CdCON$_{2}$H$_{4}$Cl$_{2}$ (P$\bar{1}$) was studied in r2SCAN+rVV10 shifted to the HSE06 gap, where its optical absorption edge at 1 μm⁻¹ (direct transitions only) equals 5.88 eV, its calculated blueshift of the absorption onset from the bandgap equals 0.63 eV, its optical absorption edge at 10 μm⁻¹ (direct transitions only) equals 6.55 eV, its α$_{dir}$(589 nm) equals 0.00 per μm and its ideal solar cell efficiency for a 0.5 μm thick absorber with direct absorption only equals 0.0 %.